DFT results

beta-Y2Si2O7 (C2/m), electrons by HSE06 + spin-orbit coupling => Seebeck coefficient at 600 K (doping 1e+18 per cm³) -503 μV/K, Seebeck coefficient at 600 K (doping 1e+19 per cm³) -308 μV/K, Seebeck coefficient at 600 K (doping 1e+20 per cm³) -132 μV/K, Seebeck coefficient at 600 K (doping 1e+21 per cm³) -50 μV/K
C₁₂H₁₀Br₄Hg₂N₄ (P1̄), holes by r2SCAN + spin-orbit coupling (remark: The holes are so heavy that they may hop rather than move in bands, which the calculation assumes) => Seebeck coefficient at 600 K (doping 1e+18 per cm³) 755 μV/K, Seebeck coefficient at 600 K (doping 1e+19 per cm³) 557 μV/K, Seebeck coefficient at 600 K (doping 1e+20 per cm³) 359 μV/K, Seebeck coefficient at 600 K (doping 1e+21 per cm³) 162 μV/K